According to r²SCAN+rVV10 with HSE06 band edges, TiSi2(010) (Fddd)/rhombohedral ZnSnF6(01-12) (remark: this method failed a lab check: a barrier's change between two metals on one substrate) has a Φ_Bn of 1.10 eV and a Φ_Bp of 5.23 eV. According to r²SCAN with hybrid band edges, the amorphous Zr0.7Si0.3O1.45N0.36/GaN heterojunction (remark: a learned potential made the glass; this method failed a lab check: barrier for electrons) has a conduction band offset ΔE_c (positive if lower in the semiconductor) of 1.395 eV. According to r²SCAN+rVV10 with HSE06 band edges, monolayer HfS2 on RuO2(110) (remark: this method failed a lab check: a barrier's change between two contacts, against spectra) has a Φ_Bn of 0.636 eV and a Φ_Bp of 1.42 eV. At the r²SCAN with HSE06 band edges level, a Pt3Sn/Ge(110) Schottky junction (remark: this method failed its lab check) shows a Φ_Bn of 0.58 eV and a Φ_Bp of 0.07 eV.